r²SCAN+rVV10 run on Sn2SeS3 (Cm, #8), at 600 K finished: median speed of heat-carrying phonons along the highest-κ direction = 2.5 km s⁻¹, median relaxation time of heat-carrying phonons along the highest-κ direction = 7.8 ps
HISS run on CoCu2Al4 (C2/m, #12), +3% biaxial strain in the (001) plane finished: average DOS within approximately ±0.2 eV of the Fermi level = 0.265 states/eV per atom, E_strain = 5.377 meV/atom, ⟨σ∥⟩ (tension positive) = 1.030 GPa